First-principles data

## SrZnGe3 (I4mm, no. 107)
r²SCAN results
wavelength of the reflectance dip: 600 nm
reflectance at the dip minimum: 51 %

## BaLaCu2Ge2 (P-3m1, no. 164)
r²SCAN results
wavelength of the reflectance dip: 520 nm
reflectance at the dip minimum: 26 %

## Zr6Ru5Zn (Immm)
r²SCAN results
wavelength of the reflectance dip: 480 nm
reflectance at the dip minimum: 48 %

## Sc4RuIr2 (R-3m, no. 166)
r²SCAN results
wavelength of the reflectance dip: 490 nm
reflectance at the dip minimum: 37 %

## Ca3ScAl8 (P3m1, no. 156)
r²SCAN results
wavelength of the reflectance dip: 650 nm
reflectance at the dip minimum: 56 %

## Ca2Pt3Al4Si (P-4m2, no. 115)
r²SCAN results
wavelength of the reflectance dip: 670 nm
reflectance at the dip minimum: 59 %

## Sc3MgRu4 (R-3m, no. 166)
r²SCAN results
wavelength of the reflectance dip: 540 nm
reflectance at the dip minimum: 29 %

## TiFeAl5 (P4/mmm, no. 123)
r²SCAN results
wavelength of the reflectance dip: 510 nm
reflectance at the dip minimum: 44 %

## TiTaNbMo (Imm2)
r²SCAN results
wavelength of the reflectance dip: 400 nm
reflectance at the dip minimum: 51 %

## YCoIrB2 (I-4m2, no. 119)
r²SCAN results
wavelength of the reflectance dip: 410 nm
reflectance at the dip minimum: 37 %

## BaLaAuSi3 (Fmmm, no. 69)
r²SCAN results
wavelength of the reflectance dip: 660 nm
reflectance at the dip minimum: 42 %

## Sr2Ca5Sn3N2 (Cmmm, no. 65)
r²SCAN results
wavelength of the reflectance dip: 650 nm
reflectance at the dip minimum: 35 %

## Ta2PdSe4S2 (C2/m)
r²SCAN+rVV10 results
wavelength of the reflectance dip: 720 nm
reflectance at the dip minimum: 33 %

## Sc3As2 (Pnma, no. 62)
r²SCAN results
wavelength of the reflectance dip: 630 nm
reflectance at the dip minimum: 32 %

## HfTi2Mo (Immm, no. 71)
r²SCAN results
wavelength of the reflectance dip: 390 nm
reflectance at the dip minimum: 51 %

## Zr4ZnSnC2 (P-6m2)
r²SCAN results
wavelength of the reflectance dip: 450 nm
reflectance at the dip minimum: 40 %

## CaLaAuSi3 (Fmmm, no. 69)
r²SCAN results
wavelength of the reflectance dip: 650 nm
reflectance at the dip minimum: 42 %

## AuBiAs2 (C2/m, no. 12)
r²SCAN results
wavelength of the reflectance dip: 420 nm
reflectance at the dip minimum: 53 %

## Sr3LaAg4 (P4/mmm, no. 123)
r²SCAN results
wavelength of the reflectance dip: 610 nm
reflectance at the dip minimum: 42 %

## TiCrB (C2/m, no. 12)
r²SCAN results
wavelength of the reflectance dip: 410 nm
reflectance at the dip minimum: 52 %

## Ti3WCo2 (P4/mmm, no. 123)
r²SCAN results
wavelength of the reflectance dip: 610 nm
reflectance at the dip minimum: 52 %

## Ti3IrN (Imma)
r²SCAN results
wavelength of the reflectance dip: 510 nm
reflectance at the dip minimum: 40 %

## InTaS2 (P63/mmc)
r²SCAN+rVV10 results
wavelength of the reflectance dip: 600 nm
reflectance at the dip minimum: 32 %

## LaSbSe (P4/nmm)
r²SCAN+rVV10 results
wavelength of the reflectance dip: 460 nm
reflectance at the dip minimum: 28 %